DFT results

[r2SCAN+rVV10 with HSE06 band edges] ZnSb(001) (Pbca) on top of Ar(111) (Fm-3m): valence band discontinuity ΔEv (positive if higher in ZnSb) = 6.48 eV
[r2SCAN meta-GGA] Fe5HfZr4 (P4/mmm, No. 123): C11 = 260 GPa, C12 = 70.2 GPa, C13 = 60.5 GPa, C33 = 259 GPa, C44 = 41.8 GPa, C66 = 50.2 GPa